Calculated properties

Task: estimate the DFT-r2SCAN result for Al3 C3 Mn4 Nb2 [C2/c].
Answer: per-atom electron population of the occupied Nb(4d) states 4.2, mean energy of the filled niobium 4d states measured from the Fermi level -3.17 eV, per-atom electron population of the occupied Mn(3d) states 5.7, mean energy of the filled manganese 3d states measured from the Fermi level -2.75 eV, per-atom electron population of the occupied Al(3p) states 2.4 and mean energy of the filled aluminum 3p states measured from the Fermi level -3.92 eV

Q: What does DFT-r2SCAN give for B8 Ga1 Ni9 [Cmcm]?
A: The per-atom electron population of the occupied B(2p) states is 2.7 and the mean energy of the filled boron 2p states measured from the Fermi level is -6.03 eV.